monoclinic AlPSe4 (No. 15) / r2SCAN+rVV10 / elastic tensor component C44 3.6 GPa / elastic tensor component C55 3.2 GPa / elastic tensor component C66 5.2 GPa / elastic tensor component C15 3.5 GPa / elastic tensor component C25 -1.2 GPa / elastic tensor component C35 -2.0 GPa
Rh2MnIn (Fm-3m) / r²SCAN / elastic tensor component C11 245 GPa / elastic tensor component C12 139 GPa / elastic tensor component C44 103 GPa
monoclinic Mn4Ni4GeSi3 (No. 6) / r²SCAN / elastic tensor component C44 103 GPa / elastic tensor component C55 83.3 GPa / elastic tensor component C66 110 GPa / elastic tensor component C15 0.9 GPa / elastic tensor component C25 0.8 GPa / elastic tensor component C35 -1.4 GPa
monoclinic LaYO3 (lanthanum yttrium oxide) (No. 11) / r²SCAN / elastic tensor component C46 -11.7 GPa
SrBi2O3(TeO3) (R3) / r²SCAN / elastic tensor component C15 9.7 GPa
triclinic Pd8BiSb2 (palladium bismuth antimonide) (No. 2) / r²SCAN / elastic tensor component C24 4.5 GPa / elastic tensor component C25 2.4 GPa / elastic tensor component C26 2.3 GPa / elastic tensor component C34 2.7 GPa / elastic tensor component C35 -9.1 GPa / elastic tensor component C36 -5.4 GPa
tetragonal Ti15NbO32 (titanium niobium oxide) (No. 115) / r2SCAN+U / elastic tensor component C11 363 GPa / elastic tensor component C12 149 GPa / elastic tensor component C13 147 GPa / elastic tensor component C33 212 GPa / elastic tensor component C44 48.9 GPa / elastic tensor component C66 61.9 GPa
hexagonal La3IrAl3Sn2 intermetallic (No. 189) / r²SCAN / elastic tensor component C11 103 GPa / elastic tensor component C12 47.3 GPa / elastic tensor component C13 54.4 GPa / elastic tensor component C33 153 GPa / elastic tensor component C44 69.6 GPa